DFT results

r2SCAN gives trigonal AgZn$_5$C$_3$ in P3 an atomic volume of 13 A^3/atom.

r2SCAN+rVV10 gives monoclinic Rb$_4$SnSiS$_6$ in Cm a minimum silicon–sulfur bond distance d$_{min}$ of 2.08 Å, a minimum tin–sulfur bond distance d$_{min}$ of 2.33 Å and a minimum rubidium–sulfur bond distance d$_{min}$ of 3.20 Å.

r2SCAN predicts that indium gallium aluminum antimonide (InGaAl3Sb5) in Imm2, orthorhombic (remark: without LO-TO splitting) has a top zone-centre optical mode of 333 cm^-1.

PBEsol predicts that orthorhombic TiTaMo$_3$ in Fmm2 has a frequency of the lowest Γ-point optical mode (negative values denote imaginary frequencies) of 79.03 cm^-1.

HSE06 predicts that monoclinic thulium pentaphosphide (TmP$_5$) in P2$_1$/m (remark: 4f levels left out) has a computed E$_g$^dir of 1.31 eV.

r2SCAN+rVV10 shifted to the HSE06 gap gives Fr2LiAcCl6 in Fm-3m a refractive index n (λ → ∞) of 1.72, a clamped-ion dielectric permittivity ε(∞) of 2.96, an index of refraction n for 589 nm light of 1.75, an Abbe number V$_d$ of 45, a photon energy at which the direct absorption coefficient reaches 1 μm⁻¹ of 6.62 eV and a computed energy difference ΔE (absorption onset minus band gap) of 0.23 eV.

r2SCAN gives NiRhP6 in C2/m a mean Bader basin volume V$_{Bader}$ of Ni of 11.0 Å3, a mean Bader basin volume V$_{Bader}$ of Rh of 15.6 Å3 and a mean Bader basin volume V$_{Bader}$ of P of 16.2 Å3.

r2SCAN gives the (111) kieserite-type ZnSeO$_4$·H$_2$O surface (terminated by H over H, O, O and O, from the bulk band edges) an E$_{vac}$ − E$_{CBM}$ of 4.2 eV.

r2SCAN gives tetragonal Ta$_2$Mo in I4/mmm a rigidity modulus of 58 GPa and an elastic modulus of 159 GPa.

r2SCAN+rVV10 predicts that Y4BiS2 in Cmcm has a 4d orbital population per Y atom (occupied states) of 2.2, an yttrium 4d band centre (filled states only, Fermi level at zero) of -2.64 eV, a 6s orbital population per Bi atom (occupied states) of 1.6, a bismuth 6s band centre (filled states only, Fermi level at zero) of -11.48 eV, a 6p orbital population per Bi atom (occupied states) of 3.8 and a bismuth 6p band centre (filled states only, Fermi level at zero) of -3.04 eV.

r2SCAN predicts that orthorhombic Y$_3$Mg$_9$Ag$_2$ in Immm has a stiffness matrix element C$_{44}$ of 5.0 GPa, a stiffness matrix element C$_{55}$ of 19.1 GPa and a stiffness matrix element C$_{66}$ of 36.0 GPa.

r2SCAN+rVV10 gives the (101) monoclinic Ba$_9$La$_2$S$_{12}$ surface in C2/m (terminated by 2 S over Ba$_9$La$_2$S$_8$) an E$_{surf}$ of 0.5 J/m^2.

r2SCAN+rVV10 with HSE06 band edges gives $\mathrm{Se_{Bi}}$ in tetradymite-type Bi$_2$TeSe$_2$ a zero-phonon line for hole capture in charge state 0 of 0.63 eV, a reorganization energy for hole capture by the q = 0 defect of 0.48 eV, a mean energy of the phonons coupled to hole capture by a centre of charge 0 of 10 meV, a lower limit on the Huang–Rhys factor for hole capture by a center of charge 0 of 47.1 and a classical activation barrier to radiationless hole capture at a centre of charge 0 of 0.01 eV.

r2SCAN+rVV10 gives triclinic ZnInGaSe$_3$S in P1 (temp. 600 K) a lattice thermal conductivity along the a axis of 2.7 W m-1 K-1, a lattice contribution to the b-axis thermal conductivity of 2.8 W m-1 K-1 and a lattice thermal conductivity along [001] of 3.6 W m-1 K-1.

r2SCAN gives monoclinic Ba$_2$CrNpS$_6$ in C2/m a b-axis hole mass m$_h$,b of 1.1 m0, a m$_h$* (11° from c) of 2.5 m0 and a m$_h$* (11° from a*) of 4.3 m0.

PBEsol+DMFT gives $\mathrm{Be_{Ni}}$ in tetragonal dinickel boride (Ni$_2$B) in I4/mcm (1 in every 16 substituted) a largest screened d-shell local moment in the paramagnetic phase of 0.078 μ_B and a largest unscreened (instantaneous) d-shell local moment of 1.038 μ_B.